Calculated properties

C28H24Cd2N6O12 (space group P-1) by r²SCAN+rVV10 → average Bader volume per N atom 11.0 Å³, average Bader volume per H atom 5.2 Å³, average Bader volume per Cd atom 14.7 Å³, average Bader volume per C atom 9.7 Å³, average Bader volume per O atom 15.7 Å³
Ba3PbCl4F4 (space group P4mm) by r2SCAN → mass per unit volume 5.10 g/cc, decomposition energy (negative if stable) 5 meV atom⁻¹, crystal binding energy relative to isolated atoms 4.68 eV atom⁻¹
Cs2NaAmF6 (space group Fm-3m) by r2SCAN → saturation magnetisation μ_0M_s 0.36 T
δ-NbN(100) deposited on kagome CoSn(10-10) by r²SCAN+rVV10 → work of separation 2.06 J m⁻², d_min (film–substrate) 1.88 Å, contact potential difference Φ(NbN) − Φ(CoSn) -1.26 eV
YCo5Ga7 (space group Imm2) by r2SCAN → EFG tensor eigenvalue Vzz for Y -1.88 ×10²¹ V/m², ηQ(Y) 0.46
Tl4Mn3InF12 (space group Im-3m) by r²SCAN+U → minimum Mn–F interatomic distance 2.07 Å, minimum In–F interatomic distance 2.24 Å, minimum Tl–F interatomic distance 3.04 Å
LaNi2P2 (space group I4/mmm), neutral La vacancy, La-rich by r2SCAN → E_f 4.42 eV
Hf2Sb3Te (space group Cm) by Meep, on r²SCAN+rVV10 → wire-grid extinction ratio (ER) at λ = 193 nm 20.2 dB, wire-grid polarizer transmittance at 193 nm 35 %
beta-NaFeO2-type LiInSe2, Ni-for-Li substitution, optimal growth conditions for forming the defect by r²SCAN+rVV10 with HSE06 band edges (remark: further charges may be stable) → formation energy ΔEf with the Fermi level at the center of the bandgap 0.51 eV
La2CuZrO6 (space group P21/m) by r2SCAN → me* 2.30 m0
Sr2NpO2N2 (space group I4/mmm) by r2SCAN → average volume per atom 16.2 Å³/atom
W4Mn (space group I4/m) by r2SCAN → bulk elastic modulus 251 GPa
BaAg2O2 (space group I41/amd) by HSE06 → computed direct band gap 3.07 eV, computed Eg (with SOC) 2.97 eV
β-LaYbS3 by r2SCAN → EFG tensor eigenvalue Vzz for La -6.99 ×10²¹ V/m², ηQ(La) 0.47, La quadrupolar coupling constant CQ (absolute value) 34.8 MHz, highest NQR transition frequency for La 7.29 MHz
CsAlSi (space group P63/mmc) by vdW-DF → average volume per atom 34.4 Å³/atom
CaMo3P (space group I4/mmm) by r2SCAN → total magnetic moment per atom 0.00 μB per atom
ScNi5 (space group F-43m), biaxially strained by +0.8% in the (111) plane by PBEsol → lowest optical-branch frequency at the BZ center (negative for an imaginary mode) 97.65 cm^-1
YUO4 (space group I41/amd), neutral Li interstitial, relative to the pure elements, supercell of 24 atoms by r2SCAN (remark: doubtful: it includes the strain energy of another functional's geometry) → E_f -0.28 eV
a-Al0.6Zr0.4O1.7–ML MoSe2 interface by r²SCAN with hybrid band edges (remark: a learned potential made the glass; this method failed its lab check) → electron barrier height 1.943 eV, hole barrier height 2.895 eV
CoRuIr2 (space group I4/mmm) by r2SCAN → saturation magnetisation μ_0M_s 0.50 T, spin polarization of the density of states at the Fermi level -2 %
m-ZrO2, defect pair of a Ti-for-Zr substitution and the F interstitial by HSE06 (remark: Ti_Zr–F_i(+1) can rearrange into a lower defect; Ti_Zr–F_i(+1) is lower with its parts further apart; the host may rearrange around Ti_Zr–F_i(+1); a lower state of Ti_Zr–F_i(+1) may be missing; Ti_Zr–F_i can rearrange into a lower defect; the host may rearrange around Ti_Zr(+2); F_i(+1) can rearrange into a lower defect; F_i can rearrange into a lower defect) → binding energy for Fermi level at the host's own trapped hole's level (energy released on pairing) -0.10 eV
rock-salt AlAs (space group Fm-3m) by r2SCAN → a 5.259 Å, mass per unit volume 4.654 g/cc, average distance from each atom to its closest neighbor 2.629 Å, average distance from As to its 6 nearest neighbors 2.629 Å; vs experimental value: AlAs (zincblende, F-43m): density 3.7 g/cm³ (298 K)
La2Ga3Ge (space group Pmm2) by r2SCAN → reflection dip wavelength λ_dip 490 nm, dip reflectance 41 %
CaPtGe (space group Pnma) by r2SCAN → modulus of rigidity (G) 39.6 GPa, E 105 GPa, ν 0.33, mass per unit volume 8.69 g/cc, bulk modulus −V(∂P/∂V) 98.3 GPa, universal elastic anisotropy (AU) 0.38